* monoclinic Rb2AuCuSe2 (#12), +1% [100] uniaxial strain: PBEsol lowest optical phonon at the zone centre (negative if imaginary) 25.97 cm⁻¹, mean electronic relative permittivity 5.123, long-wavelength refractive index (mean over directions) 2.264
* PbGaNpCl6 (P-31c): r²SCAN+U volume 33 Å³ per atom